| Compound | Space group | Case | Theory | Remark | Result | observed |
|---|---|---|---|---|---|---|
| manganese bismuth selenide | C2/m, #12 | at 300 K | r²SCAN+rVV10 | - | median speed (heat carriers along the best direction) 1.1 km/s; median lifetime (heat carriers along the best direction) 6.9 ps | - |
| SrW₂O₆(021) slab | C2/m, #12 | outermost layer O, subsurface O and W, from the bulk band edges | hybrid DFT (HSE06) | - | surface electron affinity 2.96 eV | - |
| TiP-type hafnium monophosphide | - | - | PBEsol+SOC | - | phonon energy below which half of the resistivity at 77 K lies 14 meV | - |
| orthorhombic strontium bismuth tantalum oxide(011) slab | Cmc2₁, #36 | - | DFT (r2SCAN) | - | surface energy 1.09 J/m² | - |
| Na₅GeAs₃ | P2₁/c, #14 | - | DFT (r2SCAN) | - | gap slope with pressure -10.7 meV/GPa; calculated gap slope with log volume 0.31 eV; hydrostatic bulk modulus 29.0 GPa | - |
| amorphous Ti₃₃.₃₃O₆₆.₆₇ | - | Fe(Ti) | hybrid DFT (HSE06) | this method missed its lab check; a learned potential made the glass | standard deviation over sites of the vertical level above valence band (charge 0 to -1) 0.24 eV; standard deviation over sites of the vertical level above valence band (charge -1 to 0) 0.06 eV; standard deviation over sites of the vertical level above valence band (charge -1 to -2) 0.07 eV; standard deviation over sites of the vertical level above valence band (charge -2 to -1) 0.17 eV | - |
| Mn₃Pd₅ | P4/mmm, #123 | - | DFT (r2SCAN) | - | states at the Fermi level 0.25 per eV per atom | - |
| BaHf₂O₅ | C2/m, #12 | Hᵢ, in the growth that favours it most | r²SCAN with HSE06 band edges | - | formation energy with Fermi level at valence band top (charge +1) -2.10 eV; formation energy with Fermi level at valence band top (charge -1) 5.49 eV | - |
| In₃AlSb₂As₂ | R3m, #160 | - | PET-OMat-S (machine-learned potential) | - | volume 31.3 Å³ per atom | - |
| SnCd3Se4 | P2/c | - | DFT (r2SCAN) | - | formation energy -0.60 eV per atom | - |
| Mg₈Ir₂Pd | Immm, #71 | - | DFT (r2SCAN) | metallic, and in good metals electrons carry most of the heat | bulk over shear modulus 3.10; longitudinal sound speed 4.41 km/s; transverse sound speed 2.09 km/s; mean sound speed 2.35 km/s; Debye temperature 268 K; minimum lattice thermal conductivity 0.70 W/(m K) | - |
| Dy₂OS₂ | P2₁/c, #14 | F(S), site 4e at 0.18 0.63 0.58 | r²SCAN with HSE06 band edges | 4f levels left out | transition level above valence band (+1/0) 3.45 eV; transition level below conduction band (+1/0) 0.09 eV | - |
| ordered In₀.₅Al₀.₅As | R3m, #160 | conduction-band electrons | HSE06+SOC | - | Seebeck coefficient at 300 K (doping 1e+18 per cm³) -188 μV/K; Seebeck coefficient at 300 K (doping 1e+19 per cm³) -60 μV/K; Seebeck coefficient at 300 K (doping 1e+20 per cm³) -60 μV/K | - |
| pseudobrookite-type tantalum(V) nitride (110)/gold(001) interface | - | - | r²SCAN+rVV10 | this method failed its lab check | work of separation 1.20 J/m²; work of adhesion (at most twice the metal's surface energy) 1.20 J/m²; contact angle 98 degrees | - |
| LaAu₂Si₂ | I4/mmm, #139 | - | PBEsol+SOC | - | electron phonon coupling lambda 0.33; three lowest branches share of lambda 31 %; superconducting temperature 0.00 K; superconducting temperature anisotropic 0.00 K; Sommerfeld coefficient with phonon enhancement 4.4 mJ/(K² mol of formula units); states of both spins at Fermi level 0.28 per eV per atom | - |
| In₂(TeO₃)₃ | P6₃/m, #176 | neutral V(O), O-rich | hybrid DFT (HSE06) | - | formation energy 2.50 eV | - |
| Os₄Ga₁₂Al | C2/m, #12 | - | DFT (r2SCAN) | - | density 10.23 g/cm³; energy above competing phases 131 meV/atom; cohesive energy 4.27 eV/atom; states at Fermi level 0.26 per eV per atom | - |
| NaLi₃SiO₄ | I4₁/a, #88 | - | r²SCAN with HSE06 band edges | only lower bounds | p type limit above valence band 1.38 eV; n type limit below conduction band 1.00 eV | - |
| AlTi4N3 | P63/mmc | at 300 K | DFT (r2SCAN) | metallic, and in good metals electrons carry most of the heat; the lattice part leaves out scattering by electrons, so may be too high | electronic thermal conductivity by Wiedemann Franz at 300 K 16 W/(m K); lattice thermal conductivity (a) 40 W/(m K); lattice thermal conductivity (b) 40 W/(m K); lattice thermal conductivity (c) 16 W/(m K) | thermal conductivity 12 W/(m K) (ceramic) |
| Fe3VSe4 | P-4 | - | DFT (r2SCAN) | - | energy above hull 70 meV/atom; cohesive energy 4.11 eV/atom; density 5.08 g/cm³ | - |
| RbZn₂NpCl₈ | R-3, #148 | - | hybrid DFT (HSE06) | - | calculated least direct gap 3.88 eV | - |
| LaMnSiN | P4/nmm, #129 | -3.6% uniaxial strain along [001] | rVV10+SOC | - | net magnetic moment 0.28 μB per atom | - |
| Ag₂CdTiS₂Se₂ | Fmm2, #42 | - | DFT (PBEsol) | - | lowest optical phonon at the zone centre (negative if imaginary) 32.17 cm⁻¹ | - |
| tripotassium hexafluoroaluminate | Fm-3m, #225 | - | DFT (r2SCAN) | - | energy above hull 18 meV/atom; cohesive energy 4.56 eV/atom; density 2.75 g/cm³ | - |
| Y₃Ru₂Ni | P4/mmm, #123 | +1% biaxial strain in the (110) plane | SevenNet-0 (machine-learned potential) | - | energy relative to the unstrained cell 1.185 meV/atom; mean in-plane stress, positive in tension 0.940 GPa | - |
| CrRu₄Al₃ | I4/mmm, #139 | - | DFT (r2SCAN) | - | absorption of a small sphere in water (400 to 700 nm) 11 μm²/μm³; absorption of a small sphere in water (700 to 1350 nm) 2.8 μm²/μm³ | - |
| chromium(III) metaphosphate | P-6c2, #188 | - | r²SCAN+U | - | mean electron effective mass 31.00 electron masses | - |
| La₂Pd₄CuSi₃ | P-4m2, #115 | - | DFT (r2SCAN) | - | resistivity times mean free path along worst axis 25.1 ×10⁻¹⁶ Ω m² | - |
| KCu2MnCl6 | C2/c | - | r²SCAN+U+rVV10 | - | quadrupole coupling size (Cu) 31.2 MHz; highest NQR line (Cu) 17.0 MHz; field gradient Vzz (Mn) -2.87 ×10²¹ V/m²; field gradient's asymmetry (Mn) 0.19; quadrupole coupling size (Mn) 22.9 MHz; highest NQR line (Mn) 6.82 MHz | - |
| Dy₃ReO₇ | C222₁, #20 | - | DFT (r2SCAN) | 4f levels left out | energy above hull 25 meV/atom; density 9.04 g/cm³; net moment without 4f moments 0.00 μB per formula unit | - |
| K₂LiLuSb₂ | Ibam, #72 | - | r²SCAN+rVV10 | - | hole mass (along c) 0.56 m_e; hole mass (along a) 0.57 m_e; hole mass (along b) 7.8 m_e | - |
| CdZn₄S₃Se₂ | R3m, #160 | - | DFT (PBEsol) | - | formation energy -0.70 eV per atom | - |